Computed values

Ge1 In1 Sr1 Zn2 (I4mm) by r2SCAN -> E above hull 32 meV atom⁻¹, cohesive energy (E_coh) 2.59 eV/atom, Fermi-level density of states 0.22 per eV per atom, band value of the electronic specific heat coefficient 2.60 mJ/(mol K²), theoretical density 6.11 g/cc
Mn2 Pt5 Si1 (Pbam) by r2SCAN -> E above hull 40 meV atom⁻¹, cohesive energy (E_coh) 5.61 eV/atom, Fermi-level density of states 0.18 per eV per atom, band value of the electronic specific heat coefficient 3.36 mJ/(mol K²), theoretical density 15.79 g/cc, spin-orbit-corrected formation energy per atom -0.638 eV/atom
V12CoSi3 (Pmmm) by r2SCAN -> E above hull 6 meV atom⁻¹, cohesive energy (E_coh) 5.09 eV/atom, Fermi-level density of states 0.92 per eV per atom, band value of the electronic specific heat coefficient 34.7 mJ/(mol K²), theoretical density 6.20 g/cc
As2 Ir1 Sc6 (P-62m) by r2SCAN -> E above hull 33 meV atom⁻¹, cohesive energy (E_coh) 5.13 eV/atom, Fermi-level density of states 0.50 per eV per atom, band value of the electronic specific heat coefficient 10.62 mJ/(mol K²), theoretical density 5.57 g/cc, spin-orbit-corrected formation energy per atom -1.015 eV/atom
Mn4 Ru1 V1 (C2) by r2SCAN -> E above hull 253 meV atom⁻¹, cohesive energy (E_coh) 3.90 eV/atom, Fermi-level density of states 0.91 per eV per atom, band value of the electronic specific heat coefficient 12.90 mJ/(mol K²), theoretical density 7.54 g/cc
V5 W4 Zn1 (P4/mmm) by r2SCAN -> E above hull 34 meV atom⁻¹, cohesive energy (E_coh) 5.72 eV/atom, Fermi-level density of states 0.72 per eV per atom, band value of the electronic specific heat coefficient 17.1 mJ/(mol K²), theoretical density 12.24 g/cc, spin-orbit-corrected formation energy per atom -0.043 eV/atom
Sr2NiPt3Si4 (P-4m2) by r2SCAN -> E above hull 52 meV atom⁻¹, cohesive energy (E_coh) 5.27 eV/atom, Fermi-level density of states 0.46 per eV per atom, band value of the electronic specific heat coefficient 10.9 mJ/(mol K²), theoretical density 8.64 g/cc, spin-orbit-corrected formation energy per atom -0.865 eV/atom
Mg3InBi (P-1) by r2SCAN+rVV10 -> E above hull 118 meV atom⁻¹, cohesive energy (E_coh) 2.23 eV/atom, Fermi-level density of states 0.37 per eV per atom, band value of the electronic specific heat coefficient 4.30 mJ/(mol K²), theoretical density 5.48 g/cc, spin-orbit-corrected formation energy per atom -0.091 eV/atom
La1 Mn4 Se8 (R-3m) by r2SCAN+rVV10 -> E above hull 110 meV atom⁻¹, cohesive energy (E_coh) 4.02 eV/atom, Fermi-level density of states 0.52 per eV per atom, band value of the electronic specific heat coefficient 16.0 mJ/(mol K²), theoretical density 4.98 g/cc
Cu4 Y5 Zn1 (P4/mmm) by r2SCAN -> E above hull 18 meV atom⁻¹, cohesive energy (E_coh) 4.02 eV/atom, Fermi-level density of states 0.56 per eV per atom, band value of the electronic specific heat coefficient 13.2 mJ/(mol K²), theoretical density 6.01 g/cc
Au3 V1 (P4/mmm) by r2SCAN -> E above hull 0.0 meV atom⁻¹, cohesive energy (E_coh) 3.87 eV/atom, Fermi-level density of states 0.37 per eV per atom, band value of the electronic specific heat coefficient 3.52 mJ/(mol K²), theoretical density 15.82 g/cc, spin-orbit-corrected formation energy per atom -0.145 eV/atom
Nb2NiSe2S4 (C2/m) by r2SCAN+rVV10 -> E above hull 30 meV atom⁻¹, cohesive energy (E_coh) 4.93 eV/atom, Fermi-level density of states 0.17 per eV per atom, band value of the electronic specific heat coefficient 3.69 mJ/(mol K²), theoretical density 4.95 g/cc
Au2 Rh1 Zn6 (C2/m) by r2SCAN -> E above hull 6 meV atom⁻¹, cohesive energy (E_coh) 2.63 eV/atom, Fermi-level density of states 0.23 per eV per atom, band value of the electronic specific heat coefficient 4.95 mJ/(mol K²), theoretical density 11.31 g/cc, spin-orbit-corrected formation energy per atom -0.290 eV/atom
Al1 Ni2 Si1 (P6₃/mmc) by r2SCAN -> E above hull 0.0 meV atom⁻¹, cohesive energy (E_coh) 4.98 eV/atom, Fermi-level density of states 0.27 per eV per atom, band value of the electronic specific heat coefficient 2.52 mJ/(mol K²), theoretical density 5.97 g/cc
Bi1 In1 S2 (P3m1) by r2SCAN+rVV10 -> E above hull 58 meV atom⁻¹, cohesive energy (E_coh) 3.36 eV/atom, Fermi-level density of states 0.15 per eV per atom, band value of the electronic specific heat coefficient 1.40 mJ/(mol K²), theoretical density 6.52 g/cc, spin-orbit-corrected formation energy per atom -0.520 eV/atom
Ti2NbAuN (P4/mmm) by r2SCAN -> E above hull 62 meV atom⁻¹, cohesive energy (E_coh) 5.75 eV/atom, Fermi-level density of states 0.47 per eV per atom, band value of the electronic specific heat coefficient 5.50 mJ/(mol K²), theoretical density 9.19 g/cc, spin-orbit-corrected formation energy per atom -0.971 eV/atom
Sc2Co3Ir (R-3m) by r2SCAN -> E above hull 18 meV atom⁻¹, cohesive energy (E_coh) 5.39 eV/atom, Fermi-level density of states 0.73 per eV per atom, band value of the electronic specific heat coefficient 10.32 mJ/(mol K²), theoretical density 8.75 g/cc, spin-orbit-corrected formation energy per atom -0.495 eV/atom
Al8 Ca1 Ni4 (I4/mmm) by r2SCAN -> E above hull 28 meV atom⁻¹, cohesive energy (E_coh) 4.35 eV/atom, Fermi-level density of states 0.30 per eV per atom, band value of the electronic specific heat coefficient 9.2 mJ/(mol K²), theoretical density 4.41 g/cc
Ge14 Si17 Zn1 (Pm) by r2SCAN -> E above hull 52 meV atom⁻¹, cohesive energy (E_coh) 4.17 eV/atom, Fermi-level density of states 0.13 per eV per atom, band value of the electronic specific heat coefficient 9.9 mJ/(mol K²), theoretical density 3.80 g/cc
Ni5Zn (Cmmm) by r2SCAN -> E above hull 17 meV atom⁻¹, cohesive energy (E_coh) 4.19 eV/atom, Fermi-level density of states 0.96 per eV per atom, band value of the electronic specific heat coefficient 13.62 mJ/(mol K²), theoretical density 9.16 g/cc
MgGeP (P-3m1) by r2SCAN -> E above hull 109 meV atom⁻¹, cohesive energy (E_coh) 3.36 eV/atom, Fermi-level density of states 0.06 per eV per atom, band value of the electronic specific heat coefficient 0.39 mJ/(mol K²), theoretical density 3.14 g/cc
Fe1 S12 Ti6 (C2/m) by r2SCAN -> E above hull 0.0 meV atom⁻¹, cohesive energy (E_coh) 5.04 eV/atom, Fermi-level density of states 0.27 per eV per atom, band value of the electronic specific heat coefficient 12.0 mJ/(mol K²), theoretical density 3.43 g/cc
In1 Ir4 Ti5 (P4/mmm) by r2SCAN -> E above hull 22 meV atom⁻¹, cohesive energy (E_coh) 6.24 eV/atom, Fermi-level density of states 0.58 per eV per atom, band value of the electronic specific heat coefficient 13.7 mJ/(mol K²), theoretical density 11.81 g/cc, spin-orbit-corrected formation energy per atom -0.804 eV/atom
Ag2 Ga6 Zn1 (C2/m) by r2SCAN -> E above hull 94 meV atom⁻¹, cohesive energy (E_coh) 2.62 eV/atom, Fermi-level density of states 0.24 per eV per atom, band value of the electronic specific heat coefficient 5.13 mJ/(mol K²), theoretical density 7.28 g/cc